DFT results

BiFeO3 in No. 148 by r2SCAN + SOC -> orbital moment per O atom for M ∥ [1 0.49 0.01] 0.000 Bohr magnetons
Co2ZnSn in No. 123 by r2SCAN + SOC -> cobalt orbital moment m_orb for S ∥ c 0.055 Bohr magnetons, orbital moment of Co for a-axis magnetisation 0.062 Bohr magnetons
CrSiSe2F in P4/mmm by r2SCAN + SOC -> chromium orbital moment m_orb for S ∥ c -0.024 Bohr magnetons